Formula & Symmetry & Functional & Result \\
\hline
Li2YLuF8 & I-4 & DFT (PBEsol) & unit cell volume 279.5 Å³; number of formula units Z 2; volume per atom 11.65 Å³ \\
Ni$_{3}$Al$_{2}$Sb$_{2}$ (nickel aluminum antimonide) & R$\bar{3}$m & DFT (PBEsol) & unit cell volume (hexagonal axes, 21 atoms) 344.6 Å³ \\
Rb$_{2}$MgTlSb$_{2}$ (rubidium magnesium thallium antimonide) & Ibam & r2SCAN+rVV10 & unit cell volume 857.0 Å³; number of atoms in the cell 24 \\
ScAl2 & P63/mmc & r2SCAN meta-GGA & unit cell volume 215.6 Å³; number of formula units Z 4 \\
PtCu intermetallic & P4/mmm & r2SCAN meta-GGA & unit cell volume (Z = 1) 26.96 Å³ \\
ZrHfAlC & P-3m1 & r2SCAN+D3(BJ)-ATM & unit cell volume 134.5 Å³; number of formula units Z 2 \\
trigonal tellurium & P3$_{2}$21 & AM05 & unit cell volume 100.0 Å³; number of atoms in the cell 3 \\
yttrium oxide nitrate (YO(NO$_{3}$)) & Aem2 & r2SCAN+rVV10 & unit cell volume 287.3 Å³; number of formula units Z 4 \\
CaAu4Sb & F-43m & HSE06 hybrid DFT & unit cell volume 503.1 Å³; number of atoms in the cell 24 \\
La$_{2}$Cu intermetallic & I4/mmm & r2SCAN meta-GGA & unit cell volume 178.7 Å³; number of atoms in the cell 6 \\
CrRh intermetallic & Pmma & DFT (PBEsol) & unit cell volume 49.56 Å³; number of formula units Z 2; volume per atom 12.39 Å³ \\
gamma-TiCu & - & r2SCAN meta-GGA & unit cell volume (4 atoms) 56.41 Å³ \\
yellow-phase caesium tin iodide & Pnma & r2SCAN+D3 & unit cell volume (20 atoms) 879.8 Å³ \\
Ti$_{3}$Cr$_{2}$C$_{2}$N$_{3}$ & I4mm & PET-OMat-S (machine-learned potential) & unit cell volume 189.1 Å³; number of atoms in the cell 20; volume per atom 9.457 Å³ \\
Sc$_{2}$Zr$_{3}$N$_{4}$ (scandium zirconium nitride) & P$\bar{3}$m1 & revTPSS & unit cell volume 117.6 Å³; number of atoms in the cell 9 \\
ordered Al$_{0.5}$Ga$_{0.5}$P$_{0.5}$As$_{0.5}$ & R3m & DFT-LDA & unit cell volume (hexagonal axes) 252.5 Å³; number of atoms in the cell 12; volume per atom 21.04 Å³ \\
Ca2LaInSe2S2 & P2/m & HSE06 hybrid DFT & unit cell volume 217.0 Å³; number of formula units Z 1; volume per atom 27.12 Å³ \\
ScGa(BO$_{3}$)$_{2}$ & R$\bar{3}$ & r2SCAN meta-GGA & unit cell volume (hexagonal axes, 30 atoms) 278.4 Å³ \\
LiScPN$_{3}$ & Cc & HSE06 hybrid DFT & unit cell volume 263.3 Å³; number of formula units Z 4 \\
HfZr2CN2 & I4mm & DFT (PBE) & unit cell volume (Z = 2) 147.5 Å³ \\
TiNi$_{3}$Al$_{8}$ intermetallic & C222 & PET-OMat-S (machine-learned potential) & unit cell volume 371.8 Å³; number of atoms in the cell 24 \\
ordered Mg$_{0.25}$Zn$_{0.75}$O & Amm2 & WC & unit cell volume 197.9 Å³; number of atoms in the cell 16 \\
VIrGa intermetallic & I4mm & TM & unit cell volume (Z = 2) 82.06 Å³ \\
YGa$_{3}$ intermetallic & I4/mmm & r2SCAN meta-GGA & unit cell volume 625.2 Å³; number of formula units Z 8; volume per atom 19.54 Å³ \\
KZnAs (potassium zinc arsenide) & P6$_{3}$/mmc & DFT (PBEsol) & unit cell volume (Z = 2) 154.7 Å³; volume per atom 25.78 Å³ \\
Mg$_{3}$CdHgSeTe$_{4}$ & Cm & vdW-DF-cx & unit cell volume 653.2 Å³; number of formula units Z 2; volume per atom 32.66 Å³ \\
VNbCSn & P$\bar{6}$m2 & r2SCAN+D3(BJ)-ATM & unit cell volume (Z = 2) 116.0 Å³; volume per atom 14.49 Å³ \\
Sr$_{9}$Te$_{2}$SeC$_{9}$ & P$\bar{6}$2m & DFT (PBEsol) & unit cell volume 484.6 Å³; number of formula units Z 1 \\
B1 zinc monoxide & - & DFT (PBE) & unit cell volume (8 atoms) 81.66 Å³ \\
Cu$_{2}$HgSiS$_{4}$ & Pmn2$_{1}$ & HSE06 hybrid DFT & unit cell volume 313.0 Å³; number of formula units Z 2 \\
ZrTiO4 & Pmn21 & DFT (PBEsol) & unit cell volume (12 atoms) 225.3 Å³; volume per atom 18.78 Å³ \\
TaMoRuCoRh$_{4}$ & Amm2 & DFT (PBEsol) & unit cell volume (16 atoms) 217.8 Å³ \\